Computed values

At the HSE06 hybrid DFT level, monoclinic N$_6$Zn (C2) (+2.4% biaxial strain parallel to (010)) shows a longest N bond length in the first coordination shell of 1.222 Å and a relative change in the (010) interplanar spacing of -1.953 %.